{"formula": "Mg3RuPd2InPb2", "sg": "Amm2", "xc": "r2SCAN", "conventional cell volume [Å³]": 348.6, "number of formula units Z": 2}
{"formula": "trigonal Cd4Hg2SeTe5", "sg": "P3m1", "xc": "GAM", "unit cell volume [Å³]": 452.6, "number of formula units Z": 1}
{"formula": "MgHfGeO5", "sg": "Cmc21", "xc": "MACE-MPA-0 (machine-learned potential)", "volume of the unit cell [Å³]": 394.2, "number of formula units Z": 4}
{"formula": "MgLu2SiO6", "sg": "R-3", "xc": "MACE-MPA-0 (machine-learned potential)", "conventional cell volume (hexagonal axes) [Å³]": 314.2, "number of atoms in the cell": 30, "volume per atom [Å³]": 10.47}